formula & symmetry & functional & result \\
\hline
Cs2PtO2 & I4/mmm, no. 139 & HSE06 hybrid DFT & calculated minimum direct energy gap 2.94 eV \\
Ra2SrNpO6 & P21/c, no. 14 & HSE06 hybrid DFT & calculated minimum direct energy gap 4.36 eV \\
LiLaPH & P4/nmm, no. 129 & HSE06 hybrid DFT & calculated minimum direct energy gap 1.01 eV; calculated E_gap with SO coupling 0.94 eV \\
MgSc2Si2O8 & P21/c, no. 14 & HSE06 hybrid DFT & calculated minimum direct energy gap 6.63 eV \\
CsAsF6 & R-3, no. 148 & HSE06 hybrid DFT & calculated minimum direct energy gap 8.40 eV; calculated E_gap with SO coupling 8.36 eV \\
Zr3Pd3Sb4 & I-43d, no. 220 & HSE06 hybrid DFT & calculated minimum direct energy gap 1.12 eV; calculated E_gap with SO coupling 0.75 eV; calculated smallest direct gap including spin–orbit coupling (SOC) 1.03 eV \\
Cd2PbSiAs4 & I-4, no. 82 & HSE06 hybrid DFT & calculated minimum direct energy gap 0.43 eV; calculated E_gap with SO coupling 0.30 eV; calculated smallest direct gap including spin–orbit coupling (SOC) 0.30 eV \\
AgSc5S8 & F-43m, no. 216 & r2SCAN meta-GGA & calculated minimum direct energy gap 1.70 eV \\
V2SiO7 & Pa-3, no. 205 & HSE06 hybrid DFT & calculated minimum direct energy gap 3.92 eV \\
Ra2YbWO6 & Fm-3m, no. 225 & HSE06 hybrid DFT & calculated minimum direct energy gap 0.71 eV \\
RbAuUTeSe2 & Cmcm, no. 63 & HSE06 hybrid DFT & calculated minimum direct energy gap 1.48 eV \\
SnB2O3F2 & P31m, no. 157 & HSE06 hybrid DFT & calculated minimum direct energy gap 6.01 eV \\